Calculated properties

At the r2SCAN+rVV10 level, C7H10N6O8 [C2/c] shows an electron density of states mass of 6.2 m_e, an effective density of conduction states at 300 K of 3.9e+20 per cm³, a distance to the next conduction band of 0.15 eV, a hole mass of 7.0 m_e, a hole density of states mass of 8.0 m_e and an effective density of valence states at 300 K of 5.6e+20 per cm³. At the HSE06 with r2SCAN's spin-orbit shift level, MoTe2 on HfS2 shows a calculated lower sheet's gap of 2.01 eV and a calculated upper sheet's gap of 1.37 eV. According to r2SCAN shifted to the HSE06 gap, PbPdF5 [C2/c] has a refractive index at 589 nm (along b) of 1.87, a refractive index at 589 nm (nearly perpendicular to the bc plane) of 1.89 and a refractive index at 589 nm (at 3° from c) of 2.78. At the r2SCAN+U level, CoPtO2 [R-3m] (at 300 K) shows a cubic forces at classical thermal displacements percent of harmonic of 11, a four phonon percent of heat carrying phonons scattering of 9 and a tunnelling percent of conductivity of 0.00. At the r²SCAN level, ordered Ga0.75Al0.25P [P-43m] shows a mean phonon frequency (Ga) of 179 cm-1, a mean phonon frequency (Al) of 318 cm-1 and a mean phonon frequency (P) of 317 cm-1. According to DD-RSH-CAM, the Ge self-interstitial in K2NiF4-type Ca2GeO4 has a transition level above valence band (+4/+2) of 3.68 eV, a transition level below conduction band (+4/+2) of 2.96 eV, a transition level above valence band (+2/0) of 4.22 eV, a transition level below conduction band (+2/0) of 2.43 eV, a transition level above valence band (0/-1) of 4.63 eV and a transition level below conduction band (0/-1) of 2.01 eV. According to r2SCAN+rVV10, HfYSb [P4/nmm] has an elastic constant (C11) of 131 GPa, an elastic constant (C12) of 84.1 GPa, an elastic constant (C13) of 60.9 GPa, an elastic constant (C33) of 172 GPa, an elastic constant (C44) of 49.0 GPa and an elastic constant (C66) of 84.0 GPa. According to HSE06+SOC, hole transport in InSiSe3 [P-31m] has a Seebeck coefficient at 300 K (doping 1e+18 per cm³) of 619 μV/K, a Seebeck coefficient at 300 K (doping 1e+19 per cm³) of 421 μV/K, a Seebeck coefficient at 300 K (doping 1e+20 per cm³) of 226 μV/K and a Seebeck coefficient at 300 K (doping 1e+21 per cm³) of 71 μV/K.